r2SCAN+rVV10 with HSE06 band edges run on HgCd3Se4 in P-43m, interstitial Cd, in the growth that favours it most (remark: further charges may be stable) finished: formation energy (EF = Eg/2) = 0.75 eV
r²SCAN run on Sc3AgIn2 in P4/mmm finished: principal component of the electric field gradient at the silver site = 5.24 ×10²¹ V/m², Ag-site field-gradient asymmetry parameter = 0.00, principal component of the electric field gradient at the indium site = -9.33 ×10²¹ V/m², In-site field-gradient asymmetry parameter = 0.00, modulus of the indium nuclear quadrupole coupling e²Qq/h = 174 MHz, position of the highest-frequency peak in the indium NQR spectrum = 29.0 MHz
HSE run on YCuTl5 in P4/mmm, fixed YCuIn5 cell finished: frequency of the lowest Γ-point optical mode (negative values denote imaginary frequencies) = 48.59 cm⁻¹
MACE-MPA-0 (machine-learned potential) run on NaMgBiI6 in P312 finished: C44 = 2.92 GPa, isotropic Poisson ratio (VRH) = 0.328, aggregate compressional wave velocity VP = 2.020 km/s, transverse wave speed cT in a polycrystalline solid = 1.022 km/s, Debye temperature from elastic constants = 98.29 K
r²SCAN run on La2PtCuGe2 in P-6m2 finished: position of the reflectivity dip = 510 nm, reflectance at the dip = 29 %
HSE run on Fe2Pd3Ni3 in Pmmm, -3% biaxial strain in the (001) plane finished: calculated band-gap energy = 0.0 eV
r2SCAN shifted to the HSE06 gap run on LaAuOSe in Cmme finished: calculated energy difference ΔE (absorption onset minus band gap) = 0.31 eV, lowest photon energy with direct absorption coefficient α_dir ≥ 10 μm⁻¹ = 2.84 eV, direct optical absorption coefficient α at λ = 589 nm = 3.7 per μm, η_max of an ideal 0.5 μm thick solar cell (direct transitions only) = 19.7 %
r²SCAN run on Y2Co3Ru in P63/mmc finished: bulk resistivity times mean free path along the axis where the product is largest = 28.8 ×10⁻¹⁶ Ω m²
r2SCAN+rVV10 shifted to the HSE06 gap run on BrF in P212121 finished: long-wavelength limit of the optical refractive index n∞ = 1.95, ε_inf = 3.78, refractive index at a wavelength of 589 nm = 2.03, static electronic birefringence = 0.478, Δn(589 nm) = 0.554, Vd = 14
HSE run on Cu2ZnO4 in I41/a finished: calculated band-gap energy = 2.0 eV
r2SCAN+rVV10 run on Zn(NH3)2Se4 in P21 finished: formation energy = -0.4 eV/atom
r²SCAN run on HfZr2Pt4Sb4 in I-42m finished: electron DOS effective mass = 0.37 m_0, CB effective density of states at 300 K = 5.6e+18 per cm³, energy offset of the second conduction band from the first = 0.16 eV, hole effective mass mp* = 0.58 m_0, mh* (DOS) = 2.0 m_0, effective density of states in the valence band at 300 K = 7e+19 per cm³